Computed values

| Formula | Space group | Theory | Quadrupole coupling size (Sb) [MHz] | Highest NQR line (Sb) [MHz] |
|---|---|---|---|---|
| WCdSbO₆ | P4₂nm, tetragonal | r2SCAN+U | 148 | 41.6 |